{"compound": "MoGa", "space_group": "Pnma", "method": "vdW-DF-C09", "remark": "doubtful: it includes the strain energy of another functional's geometry", "ΔE relative to I41/amd [meV/atom]": -11.25}